{"compound": "gadolinium aluminum garnet (Gd3Al5O12)", "space_group": "No. 230", "method": "an estimate of Ce³⁺'s light (r2SCAN+U ΔSCF and a learned potential's force constants, scaled to measurement)", "estimated energy of Ce³⁺'s 5d-4f emission [eV]": 2.19}
{"compound": "Ba4Sr5B6N12", "space_group": "P-43m", "method": "an estimate of Ce³⁺'s light (r2SCAN+U ΔSCF and a learned potential's force constants, scaled to measurement)", "estimated energy of Ce³⁺'s 5d-4f emission [eV]": 2.28}